Computed values

1. NaCl-type gadolinium phosphide: r²SCAN mean phonon frequency ⟨ω⟩ for Gd atoms 111 cm⁻¹, mean phonon frequency ⟨ω⟩ for P atoms 250 cm⁻¹
2. In2LaPd [Cmcm]: r²SCAN mean phonon frequency ⟨ω⟩ for La atoms 94 cm⁻¹, mean phonon frequency ⟨ω⟩ for Pd atoms 103 cm⁻¹, mean phonon frequency ⟨ω⟩ for In atoms 105 cm⁻¹
3. GeAs2-type silicon diphosphide: r2SCAN+rVV10 mean phonon frequency ⟨ω⟩ for Si atoms 356 cm⁻¹, mean phonon frequency ⟨ω⟩ for P atoms 294 cm⁻¹
4. warwickite-type BGaMgO4: r²SCAN mean phonon frequency ⟨ω⟩ for Mg atoms 336 cm⁻¹, mean phonon frequency ⟨ω⟩ for Ga atoms 229 cm⁻¹, mean phonon frequency ⟨ω⟩ for B atoms 913 cm⁻¹, mean phonon frequency ⟨ω⟩ for O atoms 516 cm⁻¹
5. Pt8Ti [I4/mmm]: r²SCAN mean phonon frequency ⟨ω⟩ for Ti atoms 207 cm⁻¹, mean phonon frequency ⟨ω⟩ for Pt atoms 124 cm⁻¹
6. barite-type potassium perchlorate: r²SCAN mean phonon frequency ⟨ω⟩ for K atoms 110 cm⁻¹, mean phonon frequency ⟨ω⟩ for Cl atoms 651 cm⁻¹, mean phonon frequency ⟨ω⟩ for O atoms 477 cm⁻¹
7. Cs3Rh2F9 [P63/mmc]: r²SCAN mean phonon frequency ⟨ω⟩ for Cs atoms 58 cm⁻¹, mean phonon frequency ⟨ω⟩ for Rh atoms 244 cm⁻¹, mean phonon frequency ⟨ω⟩ for F atoms 291 cm⁻¹
8. coesite (silica): r²SCAN mean phonon frequency ⟨ω⟩ for Si atoms 607 cm⁻¹, mean phonon frequency ⟨ω⟩ for O atoms 548 cm⁻¹